First-principles data

the Ta-W compound Ta₁₁W in Cmmm was studied in r2SCAN, where its spectral width of the hyperbolic regime equals 0.00 eV and its mean interband ε″ (800–2500 nm) equals 15.
the lanthanum tin oxide La₆Sn₃O₂ in I4/mmm was studied in PBEsol + SOC, where its a-axis resistivity at room temperature equals 57 μΩ cm and its electrical resistivity along the c axis at room temperature equals 300 μΩ cm.
Within r2SCAN+rVV10, CuTiSbS₄ in C2/m is found to have a net magnetization of 0.00 Bohr magnetons per atom.
Within r2SCAN, SrCo₂AsP in I4mm is found to have an EFG tensor eigenvalue Vzz for P of 1.63 ×10²¹ V/m² and a phosphorus electric field gradient (EFG) asymmetry parameter of 0.00.
the magnesium arsenide MgAs₂ in P2₁/c was studied in r2SCAN+rVV10, where its bulk elastic modulus equals 43 GPa.
Within r2SCAN with HSE06 band edges, thulium incorporated on the barium sublattice in barium niobium oxide Ba₄Nb₂O₉ in P6₃/m (Wyckoff position 4f (1/3, 2/3, 0.14), most favorable growth conditions for the defect) is found to have a defect formation energy with EF halfway between the VBM and CBM of 0.35 eV.
Within r2SCAN with HSE06 band edges, nickel incorporated on the silicon sublattice in sinoite (Si₂ON₂) (remark: further charges may be stable) is found to have a (2-/3-) charge transition level above the VBM of 6.47 eV and a (2-/3-) charge transition level below the CBM of 0.13 eV.
the bismuth copper oxide BiCu₄O₃ in P1̄ (spin-unpolarized) was studied in r2SCAN+rVV10, where its calculated energy gap equals 0.00 eV.
Within PET-MAD-S 1.6 (machine-learned potential), In₃BP₄ in Imm2 (+2.4% equibiaxial strain in (001)) is found to have a V/N of 23.0 A^3/atom.
a tetragonal SrS₂ (112)/hexagonal LaSeF (101̄2) junction was studied in r2SCAN+rVV10 with HSE06 band edges, where its valence band lineup (SrS₂ measured from LaSeF) equals 1.33 eV and its conduction band lineup (SrS₂ measured from LaSeF) equals 1.25 eV.
K2AuI in P21/m was studied in r2SCAN+rVV10 shifted to the HSE06 gap, where its n (E ∥ c, λ = 589 nm) equals 2.17, its refractive index at 589 nm normal to the bc plane equals 2.56 and its refractive index along the b axis at 589 nm equals 3.74.
Within r2SCAN, the yttrium carbide Y₂C in Fd3̄m is found to have a modulus of rigidity (G) of 37.4 GPa, an elastic modulus of 94.4 GPa, a lateral contraction ratio ν of 0.26, a density of 4.56 g/cm^3, a bulk modulus of 66.1 GPa and an elastic anisotropy (universal index) of 1.1.
Gd₂Cu₂O₂SeS in P4mm was studied in r2SCAN, where its calculated min. direct gap equals 1.82 eV.
Argon interstitial migration in ordered In₀.₅Ga₀.₅As (ordered zinc-blende, net charge 0) was studied in r2SCAN (remark: In r2SCAN, at the highest saddle, a mostly filled level lies 0.19 eV above the host's conduction edge, so with that method's gap the defect may not hold this charge there), where its Em in the (0 0 1) plane equals 0.83 eV.
The (20-1) surface of Ba2InIrO6 in C2/m (ending in In over Ba) was studied in r2SCAN, where its work function Φ equals 3.82 eV.
TmNiGa4 in Cmcm was studied in r2SCAN, where its resistivity–mean free path product along the worst axis equals 25.7 ×10⁻¹⁶ Ω m².